Simulation summary

When monoclinic Ca2ScPaS6 (space group P21/c, no. 14) is calculated with DFT-r2SCAN, the unit-cell volume (Z = 2) is 466.4 Å³ and the volume per atom is 23.32 Å³.
When hexagonal SrNb3O6 (space group P-6, no. 174) is calculated with DFT-r2SCAN, the unit cell volume (Z = 7) is 1000 Å³.
We ran DFT-PBE on cubic ordered AlSb0.75As0.25 (space group P-43m, no. 215) and found that its unit cell volume is 227.8 Å³, its number of atoms in the cell is 8 and its volume per atom is 28.47 Å³.
We ran DFT-HSE06 on monoclinic Sr2P2Se6 (space group P21/c, no. 14) and found that its volume of the unit cell (20 atoms) is 550.8 Å³ and its volume per atom is 27.54 Å³.
We ran DFT-r2SCAN on tetragonal LaCu9Ga2 (space group I41/amd, no. 141) and found that its unit cell volume is 675.8 Å³ and its number of formula units Z is 4.
When monoclinic LaScTaNbO8 (space group Cm, no. 8) is calculated with DFT-PBEsol, the cell volume is 318.4 Å³ and the number of formula units Z is 2.
We ran PBE0 on monoclinic LuYTa2O8 (space group C2, no. 5) and found that its unit cell volume is 289.2 Å³ and its number of atoms in the cell is 24.
We ran r2SCAN+rVV10 on monoclinic Cs2Hf2O5 (space group C2/m, no. 12) and found that its conventional cell volume (18 atoms) is 359.3 Å³.
When orthorhombic LaCo2Zn (space group Pmma, no. 51) is calculated with DFT-r2SCAN, the cell volume is 144.1 Å³ and the number of atoms in the cell is 8.
When tetragonal BaZrO3 (barium zirconium oxide) (space group I4/mcm, no. 140) is calculated with DFT (LDA), the unit cell volume (20 atoms) is 286.4 Å³ and the volume per atom is 14.32 Å³.
We ran DFT-HSE06 on triclinic Li2MgSiSe3S (space group P1, no. 1) and found that its cell volume V is 182.4 Å³ and its number of formula units Z is 1.
We ran DFT-PBEsol on monoclinic Ba3SSe2 (space group C2/c, no. 15) and found that its volume of the unit cell (Z = 4) is 815.1 Å³.